First-principles data

Co3Ni2 (space group P4132) was studied in r2SCAN, where its unit cell volume equals 217.4 Å³ and its number of atoms in the cell equals 20.
Ge2Hf3N8Si (space group Pm, No. 6) was studied in PBEsol, where its unit cell volume equals 195.3 Å³ and its number of atoms in the cell equals 14.
SiC (space group Iba2) was studied in PBEsol, where its unit cell volume equals 159.0 Å³ and its number of formula units Z equals 8.
Within PBEsol+D3(BJ), AgLi2S4Sb (space group I-42m, No. 121) is found to have a unit cell volume (16 atoms) of 334.0 Å³.
Within r2SCAN, AsBe3P (space group I212121, No. 24) is found to have a unit cell volume (20 atoms) of 278.8 Å³.
MoNb2ReSe8 (space group P3m1, No. 156) was studied in rVV10, where its unit cell volume (Z = 1) equals 265.8 Å³.
Ge2O6Pb (space group P-31m, No. 162) was studied in r2SCAN+rVV10, where its unit cell volume equals 96.30 Å³ and its number of formula units Z equals 1.
Within SevenNet-l3i5 (machine-learned potential), beta-NbRu is found to have a unit cell volume of 32.36 Å³, a number of formula units Z of 1 and a volume per atom of 16.18 Å³.
Ba2GeO8Ti2 (space group Cmm2, No. 35) was studied in r2SCAN, where its unit cell volume equals 843.4 Å³ and its number of formula units Z equals 4.
Within r2SCAN+rVV10, AgPTe2 (space group R-3m, No. 166) is found to have a unit cell volume (hexagonal axes, Z = 3) of 285.5 Å³.
In2NTi2 (space group C2/m, No. 12) was studied in PET-OMAD-S (machine-learned potential), where its unit cell volume (Z = 2) equals 160.3 Å³ and its volume per atom equals 16.03 Å³.
Within PBEsol, VSi2 (space group Fddd) is found to have a unit cell volume of 298.6 Å³, a number of atoms in the cell of 24 and a volume per atom of 12.44 Å³.
Within r2SCAN+U, Ba6Mn5O15 (space group R32, No. 155) is found to have a unit cell volume (hexagonal axes) of 1130 Å³, a number of formula units Z of 3 and a volume per atom of 14.49 Å³.
Within optB86b-vdW, SrB2H6 (space group R3m) is found to have a unit cell volume (hexagonal axes) of 274.9 Å³ and a number of atoms in the cell of 27.
Within PBEsol, AcLuO2Se (space group C2/m, No. 12) is found to have a unit cell volume (Z = 4) of 380.3 Å³.
Within PBE, AgCl6CsKSc (space group F-43m, No. 216) is found to have a unit cell volume of 1159 Å³ and a number of formula units Z of 4.
Pd3Si4 (space group C2/m, No. 12) was studied in r2SCAN, where its unit cell volume (14 atoms) equals 220.7 Å³.
Within PET-OMat-S (machine-learned potential), Au2Ge (space group Fm-3m, No. 225) is found to have a unit cell volume (12 atoms) of 242.8 Å³ and a volume per atom of 20.23 Å³.
NbRu2Ge (space group Fm-3m) was studied in HSE06, where its unit cell volume (Z = 4) equals 230.7 Å³.
Na3SnSi3O9F (space group C2/m) was studied in r2SCAN, where its unit cell volume (Z = 4) equals 894.9 Å³ and its volume per atom equals 13.16 Å³.
Within r2SCANh, Ca32N32NbTi7 (space group P1, No. 1) is found to have a unit cell volume (Z = 1) of 1133 Å³ and a volume per atom of 15.73 Å³.
F2NaO2V (space group P21, No. 4) was studied in r2SCAN, where its unit cell volume equals 151.8 Å³ and its number of atoms in the cell equals 12.
Al3As3Be2I4 (space group P-421m, No. 113) was studied in r2SCAN+rVV10, where its unit cell volume (Z = 4) equals 1305 Å³ and its volume per atom equals 27.19 Å³.
CaFeNP (space group P4/nmm, No. 129) was studied in r2SCAN, where its unit cell volume (8 atoms) equals 106.5 Å³.
needle-like strontium hafnium selenide was studied in r2SCAN+D3, where its unit cell volume (20 atoms) equals 508.0 Å³.
AgAlTiZn (space group F-43m, No. 216) was studied in r2SCAN, where its unit cell volume (Z = 4) equals 251.4 Å³.
Within r2SCAN, BiEuO9W2 (space group Pnma, No. 62) is found to have a unit cell volume (52 atoms) of 733.2 Å³ and a volume per atom of 14.10 Å³.
AsCaRb (space group P4/nmm, No. 129) was studied in r2SCANh, where its unit cell volume (6 atoms) equals 210.1 Å³.
S8Sn6Te (space group Cm, No. 8) was studied in r2SCAN+rVV10, where its unit cell volume equals 726.9 Å³, its number of atoms in the cell equals 30 and its volume per atom equals 24.23 Å³.
MgSc2YZn4 (space group R-3m, No. 166) was studied in PET-MAD-S 1.6 (machine-learned potential), where its unit cell volume (hexagonal axes) equals 465.8 Å³, its number of formula units Z equals 3 and its volume per atom equals 19.41 Å³.
Within SevenNet-l3i5 (machine-learned potential), Cu3Au-type Ni3Sn is found to have a unit cell volume of 51.71 Å³, a number of formula units Z of 1 and a volume per atom of 12.93 Å³.
Within PBEsol, AlGa6Sb7 (space group Imm2, No. 44) is found to have a unit cell volume of 802.6 Å³ and a number of atoms in the cell of 28.